First-principles data

[r2SCAN+U] La3CeO4Cl4 (Pmm2, No. 25): energy above the convex hull = 0.0 meV per atom, theoretical density = 5.41 g/cc
[r2SCAN with HSE06 band edges] Cu2HgSiSe4 (Pmn21), La on Hg's site, in the growth that favours it most: E_form at the VBM (q = +1) = 0.76 eV, E_form at the VBM (q = 0) = 1.80 eV
[r2SCAN+rVV10] Nb2IrS6 (C2/m, No. 12): 44 component of the elastic stiffness tensor in Voigt notation = 57.6 GPa, 55 component of the elastic stiffness tensor in Voigt notation = 11.5 GPa, 66 component of the elastic stiffness tensor in Voigt notation = 13.2 GPa, 15 component of the elastic stiffness tensor in Voigt notation = -1.9 GPa, 25 component of the elastic stiffness tensor in Voigt notation = 3.0 GPa, 35 component of the elastic stiffness tensor in Voigt notation = 20.3 GPa
[HSE06] WH2Br6 (C2/c, No. 15): calculated band-gap energy = 1.31 eV
[PBEsol] Li2CaNb2O7 (I4/mmm, No. 139): calculated minimum direct band gap = 1.988 eV
[r2SCAN] La2PtSi2 (C2/m): net spin magnetisation including spin-orbit coupling = 0.29 μB per formula unit
[r2SCAN] Hf3Rh4Cu (Pmmm, No. 47): shortest Hf–Rh bond length = 2.61 Å, shortest Rh–Cu bond length = 2.75 Å
[r2SCAN] Ca3PdGe3 (Cmcm, No. 63): mean interband ε″ (800–2500 nm) = 21
[r2SCAN shifted to the HSE06 gap] HfTiO4 (I-4m2): n(E ⊥ c) at 589 nm = 2.21, n (E ∥ c, λ = 589 nm) = 2.12 [expt.: HfTiO4 (orthorhombic, Pbcn): refractive index = 2.2 (film, at 550 nm, annealed, XPS Hf:Ti 0.38:0.62)]
[HSE06] V2Ru2Ga(110) surface (Cmcm, No. 63), d_slab = 5.9 Å: calculated band-gap energy = 0.00 eV
[rev-vdW-DF2] ZrTaSnS6 (Cm, No. 8), (001)-plane biaxial strain: +0.5%: cell volume per atom = 21.9 Å³/atom
[r2SCAN+rVV10] NiSb (10-10) [P6_3/mmc] on LaCuO3 (01-12) [R-3c]: W_sep = 2.44 J m⁻², shortest nearest-neighbour distance across the interface = 1.99 Å, contact potential = -1.62 eV
[r2SCAN+rVV10] AlF3 (01-12) [R-3c] on NiSi (001) [Pnma] (remark: an idealized interface; this method failed its lab check): high-frequency (clamped-ion) inverse interface capacitance = 0.9 m²/F, additional equivalent oxide thickness (EOT) with clamped ions = 0.3 Å
[HSE06+D3(BJ)] In2Ga2S3Se (R3m, No. 160): lowest optical phonon frequency at Γ (imaginary shown as negative) = 24.18 1/cm
[r2SCAN+U] LaNiNpO6 (P-31c, No. 163): energy separation to the next valence band of the same spin = 0.09 eV
[DD-RSH-CAM] 3C-SiC (F-43m, No. 216), Ca_Si: zero-phonon energy for electron capture at a centre of charge +1 = 1.47 eV, dFC (electron capture, initial charge state +1) = 0.47 eV, mean energy of the phonons coupled to electron capture by a center of charge +1 = 54 meV, lower limit of the Huang-Rhys parameter for electron capture at q = +1 = 8.8, classical electron capture barrier for charge state +1 = 0.52 eV, free-to-bound emission peak (radiative electron capture, initial q = +1) = 1.00 eV
[HSE06] LiAu3ZrTe4 (P-43m, No. 215): calculated band-gap energy = 1.65 eV
[HSE06+BSE] NaScTiPbO6 (R3): ground-state direct-exciton binding energy = 0.523 eV, excitation energy of the lowest-lying bright excitonic state = 3.222 eV, BSE refractive index at 589 nm = 2.449
[PBEsol] La2Pd6B (R-3m, No. 166): density of states within about 0.2 eV of the Fermi energy = 0.319 states/eV per atom
[r2SCAN+rVV10 shifted to the HSE06 gap] BaBiBSe4 (C2/m, No. 12): calculated energy difference ΔE (absorption onset minus band gap) = 0.48 eV, E_onset (direct absorption, α = 10/μm) = 2.63 eV, optical absorption coefficient for vertical transitions at a wavelength of 589 nm = 0.00 per μm, photovoltaic efficiency limit of a 0.5 μm film from direct optical transitions = 11.2 %
[r2SCAN+rVV10] Pb0.633Cr0.367Te (Fm-3m, No. 225), random-alloy phase: ⟨dNN(Pb–Te)⟩ = 3.22 Å, ⟨dNN(Cr–Te)⟩ = 2.96 Å
[HSE06] AuAgCl6 (P312, No. 149), 0.5 GPa: cell volume per atom = 24.4 Å³/atom
[r2SCAN] ZnGe(SO4)3 (R3c, No. 161): mean Bader atomic volume of zinc = 8.9 Å3, mean Bader atomic volume of germanium = 5.8 Å3, mean Bader atomic volume of sulfur = 3.4 Å3, mean Bader atomic volume of oxygen = 14.7 Å3
[r2SCAN+U+rVV10] Rb2WBr6 (C2/m, No. 12): 46 component of the elastic stiffness tensor in Voigt notation = 4.0 GPa
[r2SCAN with HSE06 band edges] largely disordered Tl3Ru on amorphous Al2O3 (remark: a learned potential made the glass; doubtful): p-type Schottky barrier = 4.373 eV
[HSE06+SOC] Ba4Sn2O (P2_1/m, No. 11), CB electrons: max. power factor/τ (T = 300 K) = 6.9 ×10¹⁰ W/(m K² s), max. power factor/τ (T = 600 K) = 14 ×10¹⁰ W/(m K² s), max. power factor/τ (T = 900 K) = 17 ×10¹⁰ W/(m K² s)
[r2SCAN+rVV10] MgSb2Se4 (C2/m, No. 12), 300 K: median group velocity of heat-carrying phonons along the direction of highest thermal conductivity = 1.5 km/s, median lifetime of phonons carrying heat along the best-conducting direction = 7.9 ps
[r2SCAN+rVV10] chalcopyrite ZnSnAs2 (I-42d): electron effective mass for density of states calculations = 0.030 m_0, conduction-band effective DOS at 300 K = 1.3e+17 cm^-3, energy of the next conduction band above the lowest one = 0.95 eV, hole mass = 0.36 m_0, mdh* = 1.2 m_0, effective density of states at the valence band edge at 300 K = 3.2e+19 cm^-3 [expt.: hole mass = 0.35 m_e]
[r2SCAN] Sr8PtSi2O14 (C2): Pugh's ductility index (B/G) = 2.24, longitudinal elastic wave velocity (vl) = 5.23 km/s, shear wave velocity = 2.76 km/s, average sound velocity = 3.09 km/s, Debye temperature TD = 376 K, κ_min = 1.0 W m⁻¹ K⁻¹
[HSE06] RaBa2Se3 (P-3m1, No. 164): maximum zone-centre vibrational frequency of the computational cell = 153.3 1/cm
[PBEsol] CsNbS2 (P-6m2, No. 187): bulk elastic modulus = 76 GPa
[r2SCAN] Sr2GaZrS5 (Cmc2_1, No. 36): Bader partial charge averaged over Sr sites = 1.54 e, Bader partial charge averaged over Ga sites = 1.24 e, Bader partial charge averaged over Zr sites = 1.96 e, Bader partial charge averaged over S sites = -1.26 e